DFT results

Q: What does r2SCAN give for RaGaGeH (P3m1, no. 156)?
A: The unit-cell volume (4 atoms) is 90.84 Å³.

Task: estimate the r2SCAN result for ordered Mg0.75Zn0.25Se0.25Te0.75 (Cm, no. 8).
Answer: unit cell volume 489.0 Å³ and number of atoms in the cell 16